Computed values

Crystal & Space group & Theory & Result \\
\hline
monoclinic Mo$_2$OsSr$_2$TlO$_{12}$ & C2/c & r2SCAN meta-GGA & cell volume V 1118 Å³; number of atoms in the cell 72; volume per atom 15.53 Å³ \\
Mn3Se2S4 & P3m1 & r2SCAN+rVV10 & cell volume (9 atoms) 172.5 Å³ \\
SnTaS3Se & P3m1 & r2SCAN+rVV10 & volume of the conventional unit cell (Z = 1) 132.3 Å³ \\
hexagonal Ag-In compound Ag$_{10}$In$_3$ & P6$_3$/m & r2SCAN meta-GGA & unit cell volume (26 atoms) 474.2 Å³ \\